| crystal | symmetry | case | theory | result |
|---|---|---|---|---|
| In2MoO6 | P42/mnm | In vacancy, in the growth that favours it most | r²SCAN with HSE06 band edges | defect formation energy ΔH_D,q (q = +2, E_F = E_V) 1.65 eV; defect formation energy ΔH_D,q (q = 0, E_F = E_V) 3.83 eV; defect formation energy ΔH_D,q (q = -3, E_F = E_V) 7.58 eV |
| MgTiTeO6 | P-31c | - | DFT-r2SCAN | average on-site IFC (Mg) 95 N/m; average on-site IFC (Ti) 354 N/m; average on-site IFC (Te) 754 N/m; average on-site IFC (O) 241 N/m |
| rhombohedral SrCN2 (01-12) grown on cubic Ge (110), coincidence cell 2 | - | - | r²SCAN+rVV10 with HSE06 band edges | valence band offset E_v(film) − E_v(substrate) -2.62 eV; conduction band offset E_c(film) − E_c(substrate) 1.11 eV |
| Na3Y3ThTe8 | R-3m | - | r²SCAN+rVV10 | average volume per atom 33.3 Å^3/atom |